Calculated properties

formula, symmetry, theory, result
AuBi3Cu2Mg6, Immm, PBEsol, conventional cell volume 520.9 Å³; number of atoms in the cell 24
CoAgAs, P-62m, r2SCAN+rVV10, conventional cell volume 132.2 Å³; number of formula units Z 3
AlGa3Te2Se2, P1, r2SCAN+D3(BJ), conventional cell volume (8 atoms) 220.4 Å³; volume per atom 27.55 Å³
pyrophanite (manganese(II) titanate), -, r2SCAN, conventional cell volume (hexagonal axes) 323.4 Å³; number of atoms in the cell 30
Ba3Bi5, Fdd2, r2SCAN, conventional cell volume 2535 Å³; number of atoms in the cell 64
Pd2InAs, Pmn21, PBEsol, conventional cell volume 139.3 Å³; number of formula units Z 2
As2GaIn, R-3m, PET-MAD-S 1.6 (machine-learned potential), conventional cell volume (hexagonal axes) 250.9 Å³; number of formula units Z 3
Cu, Fm-3m, GFN1-xTB (tight binding), conventional cell volume 55.87 Å³; number of atoms in the cell 4; volume per atom 13.97 Å³
simple cubic antimony, -, r2SCAN, conventional cell volume 29.44 Å³; number of atoms in the cell 1
B2CrGaW4, I4/mcm, r2SCAN, conventional cell volume (32 atoms) 394.9 Å³
Sr3Al5P, Amm2, r2SCAN, conventional cell volume 928.4 Å³; number of atoms in the cell 36
KO8Te2V, C2/m, r2SCAN, conventional cell volume 386.1 Å³; number of atoms in the cell 24
CdCl2F2Rb2, P4/mmm, LDA, conventional cell volume 175.8 Å³; number of formula units Z 1
Ba5O14SrTi4, Amm2, PBEsol, conventional cell volume 666.1 Å³; number of formula units Z 2
BaCu4O6Sr3, P1, r2SCAN, conventional cell volume 265.9 Å³; number of formula units Z 1
O8PbSn2Zr, Cmm2, SevenNet-0+D3(BJ) (machine-learned potential), conventional cell volume (Z = 2) 313.1 Å³; volume per atom 13.05 Å³
K2SbBr5, C2, PET-OMAD-S (machine-learned potential), conventional cell volume 662.0 Å³; number of formula units Z 2; volume per atom 41.38 Å³
AlHf4Pb, I422, PBEsol, conventional cell volume 252.9 Å³; number of atoms in the cell 12
Ca2Pt3ZnSn4, P-4m2, r2SCAN, conventional cell volume (10 atoms) 223.4 Å³
AlC2SnTi6, Fm-3m, PBEsol, conventional cell volume (40 atoms) 579.3 Å³
Li2MgZrO4, P2/c, r2SCAN, conventional cell volume 160.3 Å³; number of atoms in the cell 16; volume per atom 10.02 Å³
Ca8CdInZn6, Cmmm, PBEsol, conventional cell volume 785.4 Å³; number of formula units Z 2
Al2HfV, I4/mmm, r2SCAN, conventional cell volume 130.9 Å³; number of atoms in the cell 8; volume per atom 16.36 Å³
Al3AsGa2P4, R3m, GFN1-xTB (tight binding), conventional cell volume (hexagonal axes) 656.9 Å³; number of formula units Z 3; volume per atom 21.90 Å³